Calculated properties

When Mg2Cl3Br (space group Pmm2) is calculated with r²SCAN+D3(BJ), the unit cell volume is 161.8 Å³, the number of formula units Z is 1 and the volume per atom is 26.96 Å³.

When PbFCl-type BaFI is calculated with PET-MAD-S 1.6 (machine-learned potential), the unit cell volume is 175.4 Å³ and the number of atoms in the cell is 6.